Calculated properties

Formula	Symmetry	System	Method	Result
MoP	P-6m2	-	OFR2	density of states within about 0.4 eV of the Fermi level 0.410 states/eV per atom
CaPdAgZn	R3m	Pt substituting for Pd, 1 in 8	TM	density of states within about 0.4 eV of the Fermi level 0.409 states/eV per atom
tetragonal CaPd$_{2}$SiP	I4mm	-	r2SCAN	density of states within about 0.4 eV of the Fermi level 0.411 states/eV per atom
monoclinic Pd$_{6}$AuSb$_{2}$	C2/m	neutral Pd vacancy defect (next to 1 Au, 8 Pd and 3 Sb), 36-atom cell	r2SCAN	density of states within about 0.4 eV of the Fermi level 0.432 states/eV per atom
monoclinic Ta$_{4}$Nb$_{2}$Si$_{2}$C$_{7}$P	Pm	close pair	HISS	density of states within about 0.4 eV of the Fermi level 0.174 states/eV per atom
Cs2OsCl6	Fm-3m	neutral Cs vacancy, 36-atom cell	PBEsol	density of states within about 0.4 eV of the Fermi level 0.454 states/eV per atom; spin polarisation near the Fermi level -90.47 %; net spin moment of the cell 9 μB; largest spin moment on one atom 1.553 μB
orthorhombic BaHfRhP$_{2}$	F222	-	r2SCAN	density of states within about 0.4 eV of the Fermi level 0.382 states/eV per atom; highest zone-centre vibration of the computed cell 350.3 cm⁻¹
trigonal La3Pt9ZnB2	P-3m1, No. 164	P-on-B substitution (P_B), 1 of 4 replaced	PBEsol	density of states within about 0.4 eV of the Fermi level 0.296 states/eV per atom
hexagonal BaPt$_{4}$Al$_{6}$	P$\bar{6}$m2	neutral Al-on-Pt antisite defect (9-fold site), 33-atom cell	MS1	density of states within about 0.4 eV of the Fermi level 0.325 states/eV per atom
tetragonal LiNbIrAl	P$\bar{4}$2m	-1.6% biaxial strain in the (100) plane	r2SCAN+SOC	density of states within about 0.4 eV of the Fermi level 0.181 states/eV per atom
orthorhombic Mg$_{3}$Ni$_{2}$Pd$_{4}$Sb$_{3}$	Imm2	-	r2SCAN	density of states within about 0.4 eV of the Fermi level 0.370 states/eV per atom; highest zone-centre vibration of the computed cell 262.8 cm⁻¹; energy of mixing from MgPd2Sb and MgNi2Sb in the Fm-3m structure 25.15 meV/atom
Y2BiO2	I4/mmm	Pd substituting for Bi, 1 in 5	HSE06	density of states within about 0.4 eV of the Fermi level 0.092 states/eV per atom
orthorhombic Ba$_{3}$In$_{2}$Ge$_{2}$	Immm	-	SOGGA	density of states within about 0.4 eV of the Fermi level 0.508 states/eV per atom
SrRh2	P63/mmc	-	LDA	density of states within about 0.4 eV of the Fermi level 1.073 states/eV per atom
orthorhombic La$_{2}$RuNi$_{3}$As$_{4}$	C222	Ga on the As site (site 2 of 3), 1 in 12	HSE06	density of states within about 0.4 eV of the Fermi level 0.411 states/eV per atom
tetragonal Ag$_{3}$Cu	P4/nmm	neutral interstitial Cu, 32-atom cell	LDA	density of states within about 0.4 eV of the Fermi level 0.273 states/eV per atom